Calculated properties

Crystal	Space group	Method	Remark	Magnetic moment per formula unit [μB]
Mn$_{2}$Ga	No. 69	optPBE-vdW	another spin order may be lower	5.98
BiMgSbO$_{6}$	No. 113	r2SCAN+rVV10	-	0.00